Calculated properties

compound & symmetry & method & result \\
\hline
C$_{16}$H$_{13}$IN$_{2}$S & P-1, No. 2 & r2SCAN+SOC & valence spin splitting 0.00 meV; valence spin splitting coefficient α 0.00 eV Å; conduction spin splitting 0.00 meV; conduction spin splitting coefficient α 0.00 eV Å \\
ZnWO4 & C2/c & r2SCAN+SOC & valence spin splitting 0.00 meV; valence spin splitting coefficient α 0.00 eV Å; conduction spin splitting 0.00 meV; conduction spin splitting coefficient α 0.00 eV Å \\
Cs2SO4 & Pnma & r2SCAN+SOC & valence spin splitting 0.00 meV; valence spin splitting coefficient α 0.00 eV Å; conduction spin splitting 0.00 meV; conduction spin splitting coefficient α 0.00 eV Å \\
SrTe2 & I4/mcm & r2SCAN+SOC & valence spin splitting 0.00 meV; valence spin splitting coefficient α 0.00 eV Å; conduction spin splitting 0.00 meV; conduction spin splitting coefficient α 0.00 eV Å \\
Sr2CeCu2S5 & C2/m & r2SCAN+SOC & valence spin splitting 0.00 meV; valence spin splitting coefficient α 0.00 eV Å; conduction spin splitting 0.00 meV; conduction spin splitting coefficient α 0.00 eV Å \\
C32H34 & P-1 & r2SCAN+SOC & valence spin splitting 0.00 meV; valence spin splitting coefficient α 0.00 eV Å; conduction spin splitting 0.00 meV; conduction spin splitting coefficient α 0.00 eV Å \\
C10H18CdN4O8 & C2/m & r2SCAN+SOC & valence spin splitting 0.00 meV; valence spin splitting coefficient α 0.00 eV Å; conduction spin splitting 0.00 meV; conduction spin splitting coefficient α 0.00 eV Å \\
BaCa$_{2}$Ge$_{3}$O$_{9}$ & P-1, No. 2 & r2SCAN+SOC & valence spin splitting 0.00 meV; valence spin splitting coefficient α 0.00 eV Å; conduction spin splitting 0.00 meV; conduction spin splitting coefficient α 0.00 eV Å \\
C$_{15}$H$_{15}$ClN$_{4}$O$_{4}$ & P-1, No. 2 & r2SCAN+SOC & valence spin splitting 0.00 meV; valence spin splitting coefficient α 0.00 eV Å; conduction spin splitting 0.00 meV; conduction spin splitting coefficient α 0.00 eV Å \\
KAuI$_{3}$ & P2$_{1}$/c, No. 14 & r2SCAN+SOC & valence spin splitting 0.00 meV; valence spin splitting coefficient α 0.00 eV Å; conduction spin splitting 0.00 meV; conduction spin splitting coefficient α 0.00 eV Å \\
aluminate sodalite Cd$_{4}$Al$_{6}$O$_{12}$Te & - & r2SCAN+SOC & valence spin splitting 0.00 meV; conduction spin splitting 0.00 meV \\
BaTa(BF$_{4}$)F$_{6}$ & P2/c, No. 13 & r2SCAN+SOC & valence spin splitting 0.00 meV; valence spin splitting coefficient α 0.00 eV Å; conduction spin splitting 0.00 meV; conduction spin splitting coefficient α 0.00 eV Å \\